First-principles data

Calculations on the (110) surface of tetragonal Mo5Si3 (I4/mcm) with r²SCAN yield a work function of 4.78 eV.
Calculations on F8K2Np (I4/mmm) with r2SCAN+U yield a theoretical least direct gap of 1.48 eV and a theoretical band gap with spin-orbit coupling of 1.28 eV.
Calculations on MgO12P3TiV (R3c) with Boltzmann equation in r2SCAN+U (remark: without scattering by spins) yield a ratio of the best direction's lattice thermal conductivity to the worst's at 300 K by the Boltzmann equation in r2SCAN+U of 1.16, a lattice thermal conductivity in its worst direction at 300 K by the Boltzmann equation in r2SCAN+U of 3.10 W/(m K) and a mean lattice thermal conductivity in r2SCAN+U at 300 K of 3.37 W/(m K).
With r2SCAN+rVV10, we obtain for KAg2AsBr6 (R3) an electron effective mass of 0.92 m_e.
With r2SCAN+rVV10, we obtain for K5PaSe5 (C2/m) a band centre from the valence band top (filled shells, Se 4p) of -1.02 eV.
With r²SCAN, we obtain for the (0 0 1) facet of Co4CrFe2Pt9 (P4/mmm) a surface energy of 2.02 J/m2.
With r2SCAN+D3(BJ), we obtain for Ga4S2SeTe (Cm) a formation energy of -0.66 eV/atom.
With r²SCAN, we obtain for BaF10Zr2 (C2/c) a hole mass (at 6° from c) of 12 m_e.
With r²SCAN, we obtain for CuTi3 (Pm-3n) (in the unit cell of Ti3Pd) (remark: doubtful: the average over energy may be far from the value at the Fermi level itself, and can even change the other way) a density of states within about 0.2 eV of the Fermi level of 1.172 states/eV per atom.
Calculations on Ba2N5PW (P21/m) with r²SCAN yield a volume of 18.4 Å³/atom.
Calculations on B4N5Sc (Imm2) with MS2 yield a reflectance at 589 nm of 18.24 %, a refractive index at 589 nm of 2.484, an extinction coefficient at 589 nm of 0.121, a refractive index at 193 nm of 3.010 and an extinction coefficient at 193 nm of 1.130.
Calculations on Ba3CoC4 (C2/m) with r²SCAN yield a magnetic moment of 0.00 μB/atom.
Calculations on the (1 1 0) facet of B2 LiTl (21.7 Å slab) with GGA-PBEsol (remark: doubtful) yield a density of states within about 0.2 eV of the Fermi level of 0.319 states/eV per atom.
Calculations on AlNi7 (I4/mmm) with HSE (remark: doubtful; without LO-TO splitting) yield a highest zone-center phonon of 332 cm-1.
With r2SCAN+rVV10, we obtain for a 1T'-MoTe2(001)/hexagonal AlN(11-20) junction, fit 3 a shortest distance across of 2.96 Å and an interface dipole of -0.269 eV.
With r²SCAN, we obtain for a (110) film of Fe5WSi4 (about 8 Å thick (on the ordered crystal's own axes), with Os for the outermost Fe) a work function of 4.91 eV.
Calculations on H2O6P2RbV (Cmc21) with r2SCAN+U yield an effective density of valence states at 300 K of 1.7e+20 per cm³, a distance to the next valence band of its spin of 0.00 eV and a distance to the valence top of the other spin of 1.63 eV.
Calculations on Cu2TiZr (P4mm) with MS-B86bl yield a volume of 15.7 Å³/atom.
Calculations on F5PdRu (P-1) with HSE yield a theoretical least direct gap of 0.56 eV.
With r²SCAN, we obtain for C2NbZr (P63/mmc) a magnetic moment of 0.00 μB/atom.
Calculations on Mg3HfNi8 (R3m) with r²SCAN yield a field gradient Vzz (Hf) of -1.69 ×10²¹ V/m², a field gradient's asymmetry (Hf) of 0.00, a quadrupole coupling size (Hf) of 138 MHz and a highest NQR line (Hf) of 29.5 MHz.
Calculations on Cu3Er2RbS5 (Cmcm) with r²SCAN yield an electron mass (along a) of 0.30 m_e, an electron mass (along c) of 1.8 m_e and an electron mass (along b) of 1.8 m_e.
With r²SCAN, we obtain for inverse Heusler Mn2RhGa (F-43m) a states at the Fermi level of 0.55 per eV per atom.
Calculations on electrons in the conduction band of Ba3O6W (C2/m) with r2SCAN + SOC yield a highest power factor over relaxation time (300 K) of 9.7 ×10¹⁰ W/(m K² s), a highest power factor over relaxation time (600 K) of 27 ×10¹⁰ W/(m K² s) and a highest power factor over relaxation time (900 K) of 39 ×10¹⁰ W/(m K² s).